- Rh<sub>5</sub>Sb<sub>5</sub>Ta<sub>4</sub> (No. 82), at 600 K: DFT-r2SCAN frequency at which the normalised accumulated lattice thermal conductivity for 100 nm crystallites reaches 50% 60 cm^-1, frequency at which the normalised accumulated lattice thermal conductivity for 100 nm crystallites reaches 90% 146 cm^-1
- BGa<sub>3</sub>P<sub>4</sub> (No. 25): DFT-PBEsol wavenumber of the lowest-lying optical phonon at the Brillouin zone centre (negative if imaginary) 92.72 cm^-1, average lattice thermal conductivity at 300 K 40.56 W/m·K, isotopically pure lattice thermal conductivity κ<sub>pure</sub> at 300 K, averaged over x, y and z 42.21 W/m·K
- CaIr<sub>4</sub>Zr (No. 216): DFT-r2SCAN number of electrons in occupied 4d states per Zr atom 3.0, normalized first moment of the occupied Zr 4d projected density of states about E<sub>F</sub> -2.61 eV, number of electrons in occupied 5d states per Ir atom 8.0, normalized first moment of the occupied Ir 5d projected density of states about E<sub>F</sub> -3.11 eV
- NH<sub>4</sub>CoPO<sub>4</sub>·6H<sub>2</sub>O (No. 31): r2SCAN+U+rVV10 formation energy -1.21 eV per atom